DFT results

* SrMnAl4 (space group Pmma): r2SCAN meta-GGA ρλ along the worst axis 28.9 ×10⁻¹⁶ Ω m², degree of transport spin polarisation 13 %
* 2H-tungsten disulfide (space group P63/mmc), point defect Cl_S: r2SCAN meta-GGA (+/0) defect level above the top of the valence band 0.89 eV
* CdGa4Sb4Se (space group Cm): DFT (PBEsol) (remark: doubtful: it relaxed to a cell whose proportions differ from the given one's by over 8%) formation enthalpy -0.20 eV/atom
* Bi4O4Se3 (space group Amm2): HSEsol net magnetization 0.00 μB/atom
* CoV6W (space group Pm-3): r2SCAN meta-GGA bare Drude plasma energy 3.78 eV, first (lowest) plasmon energy 11.49 eV, plasmonic quality factor −ε_1/ε_2 at 633 nm 0.28, α_s (opaque sample) 33 %, T_vis of a 10 nm film 13 %, mean imaginary part of the interband dielectric function from 800 to 2500 nm 65
* CuNbRu (space group I4mm): MACE-MPA-0 (machine-learned potential) (remark: without LO-TO splitting) highest Γ-point phonon frequency 198 cm-1
* F8Li2TaYb (space group I-4): r2SCAN meta-GGA formation enthalpy -3.47 eV/atom
* AuBaInPt (space group R3m): r2SCAN meta-GGA Ba 5d partial density of states at the Fermi level per eV per Ba atom 0.38, Pt 5d partial density of states at the Fermi level per eV per Pt atom 0.23, Au 5d partial density of states at the Fermi level per eV per Au atom 0.069, In 5s partial density of states at the Fermi level per eV per In atom 0.057, In 5p partial density of states at the Fermi level per eV per In atom 0.79
* O6Ta2V (space group P42/mnm), XPS V 2p3/2 signal: r2SCAN+U binding energy relative to the valence band maximum 514.84 eV
* As2BaOSc2 (space group P4/mmm): r2SCAN meta-GGA formation enthalpy -2.12 eV/atom
* Sc2IrO6 (space group P-31m): r2SCAN meta-GGA crystal density 6.23 g/cm^3, energy above the convex hull of competing phases 142 meV per atom, cohesive energy E_c 5.90 eV/atom
* CuNiPd6 (space group C2/m): r2SCAN meta-GGA crystal density 11.2 g/cm^3